Simulation summary

HISS gives Ni₃IrCo₄ [C222, No. 21] (remark: doubtful: the cell isn't fully relaxed) a cell volume (Z = 2) of 199.9 Å³.
r²SCAN+U gives SrMnGeO₅ [Pnnm, No. 58] a unit cell volume of 425.3 Å³ and a number of formula units Z of 4.
r²SCAN+SOC predicts that orthorhombic Ta₃N₅ has a volume of the conventional unit cell (32 atoms) of 408.6 Å³.
DFT (PBEsol) gives TiCoNiAl [P4/nmm, No. 129] a unit cell volume (8 atoms) of 98.22 Å³.
HSE06 hybrid DFT gives CaThF₆ [P321, No. 150] a unit cell volume of 319.2 Å³, a number of formula units Z of 3 and a volume per atom of 13.30 Å³.
DFT (PBEsol) predicts that Y₅N [R3̄m, No. 166] has a conventional cell volume (hexagonal axes, Z = 3) of 460.2 Å³ and a volume per atom of 25.57 Å³.
revTPSS predicts that FeCo₂Ga₂Ge [Cmmm, No. 65] has a cell volume V of 166.0 Å³ and a number of atoms in the cell of 12.
DFT (PBEsol) gives Ga₃AlInAsSb₄ [Cm, No. 8] a cell volume V of 569.0 Å³ and a number of formula units Z of 2.
DFT (PBEsol) gives ZnIn₈ [I4/mmm, No. 139] a cell volume of 433.1 Å³ and a number of formula units Z of 2.
DFT (PBEsol) predicts that MoBe₂ [Fd3̄m, No. 227] has a conventional cell volume (Z = 8) of 245.0 Å³.
SevenNet-0 (machine-learned potential) predicts that Na₂MnV₃O₈ [R3, No. 146] (remark: not the ground state) has a conventional cell volume (hexagonal axes) of 501.7 Å³, a number of formula units Z of 3 and a volume per atom of 11.95 Å³.
DFT (PBEsol) predicts that ScNbRuRh [F4̄3m, No. 216] has a cell volume (16 atoms) of 251.6 Å³ and a volume per atom of 15.72 Å³.
HSE06 hybrid DFT gives HfSnO4 [Cmmm] a unit-cell volume (Z = 2) of 147.8 Å³ and a volume per atom of 12.32 Å³.
MACE-MPA-0 (machine-learned potential) gives Cd₂SeTe [P6̄m2, No. 187] a unit-cell volume of 105.7 Å³ and a number of formula units Z of 1.
DFT (PBEsol) predicts that Ta₂Mn [I4/mmm, No. 139] has a cell volume V of 91.14 Å³ and a number of atoms in the cell of 6.
HSE06+D3(BJ) predicts that HfSn₂S₆ [P3̄m1, No. 164] has a volume of the unit cell of 194.2 Å³ and a number of formula units Z of 1.
rVV10 predicts that TiFe [Pm3̄m, No. 221] has a unit-cell volume (2 atoms) of 26.04 Å³.
DFT-LDA gives KIrSe₂ [R3̄m, No. 166] a cell volume V (hexagonal axes) of 260.7 Å³, a number of formula units Z of 3 and a volume per atom of 21.72 Å³.
DFT (PBEsol) predicts that Na₂NI [P6̄m2, No. 187] has a cell volume V of 191.6 Å³ and a number of formula units Z of 2.
OFR2 gives TiPt₅P [P4/mmm, No. 123] a cell volume V of 105.5 Å³ and a number of atoms in the cell of 7.
r2SCAN meta-GGA predicts that TlSb₂O₆ [P3̄1m, No. 162] has a unit-cell volume (9 atoms) of 127.4 Å³.
r2SCAN meta-GGA predicts that AuZn [P2₁3, No. 198] has a cell volume V (Z = 4) of 127.0 Å³ and a volume per atom of 15.88 Å³.
r²SCAN+rVV10 predicts that Cu₃Ge₂Sb₅ [P3, No. 143] has a volume of the conventional unit cell (Z = 8) of 1887 Å³.
DFT-LDA gives TaMo3C4 [Pm-3m] a unit-cell volume (Z = 1) of 82.01 Å³.